Computed values

| formula | symmetry | system | theory | remark | surface energy [J/m²] |
|---|---|---|---|---|---|
| Be9BO9N(010) slab | Pmm2, no. 25 | - | DFT (r2SCAN) | - | 1.48 |
| TaSn2(011) slab | Fddd, no. 70 | outermost layer Sn, subsurface Ta | DFT (r2SCAN) | - | 1.11 |
| Ti2FeIr(110) slab | Fm-3m, no. 225 | 8.5 Å thick film | DFT-LDA | doubtful: it includes the strain energy of another functional's geometry | 2.38 |
| Ba2PbO3 | P21/c | (11-1) surface | DFT (r2SCAN) | - | 0.42 |
| MgRhNiIn | F-43m | (110) surface, 8.8 Å film | r2SCAN+rVV10 | - | 1.60 |
| Hf4CuSi4(20-1) slab | C2/m, no. 12 | - | DFT (r2SCAN) | - | 2.01 |
| Co2Ta4Se13(40-3) slab | C2/m, no. 12 | spin-unpolarized | r2SCAN+rVV10 | - | 0.27 |
| Zr6Ni7Sn6(101) slab | C222, no. 21 | - | DFT (r2SCAN) | - | 1.88 |
| AgSbTe(10-13) slab | P3m1, no. 156 | - | r2SCAN+rVV10 | - | 0.38 |
| Ta2MnAl3(10-14) slab | R-3m, no. 166 | - | DFT (r2SCAN) | - | 2.26 |
| D022 NbGa3(112) slab | - | - | DFT (r2SCAN) | - | 1.36 |
| Sc5MoN6 | C2/m | (010) surface, 14.0 Å film | PET-OMat-S (machine-learned potential) | - | 2.09 |
| Ta2W5 | R-3m | (10-14) surface | DFT (r2SCAN) | - | 3.65 |
| NaCl-type ScSe(110) slab | - | 3.8 Å thick film | r2SCAN+D3(BJ) | - | 1.06 |
| Hf2NiAl3 | R-3m | (11-20) surface | DFT (r2SCAN) | - | 2.06 |
| AuSn(100) slab | P2_1/m, no. 11 | outermost layer Au, subsurface Sn | DFT (r2SCAN) | - | 0.69 |
| CaNi3Sb2 | C2/m | (100) surface, 14.2 Å film | PET-OMat-S (machine-learned potential) | - | 0.96 |
| CaY2As2 | P4/mbm | (100) surface, 3.9 Å film | optB88-vdW | doubtful: it includes the strain energy of another functional's geometry | 1.55 |
| Zn3Al24O40(001) slab | Cm, no. 8 | - | DFT (r2SCAN) | - | 0.94 |
| MnAlCrO4 spinel(110) slab | Imma, no. 74 | outermost layer half a plane of Mn, subsurface 2 O | r2SCAN+U | - | 1.57 |
| MnPt3(0001) slab | P6_3/mmc, no. 194 | 6.8 Å thick film | HSEsol | doubtful: it includes the strain energy of another functional's geometry | 1.72 |
| Nb2Mn3Al(0001) slab | P6_3/mmc, no. 194 | - | DFT (r2SCAN) | - | 2.24 |
| YAuAgIn(110) slab | F-43m, no. 216 | 4.9 Å thick film | PET-OMAD-S (machine-learned potential) | - | 1.02 |
| Rb2PbSn | C2/c | (001) surface | r2SCAN+rVV10 | - | 0.25 |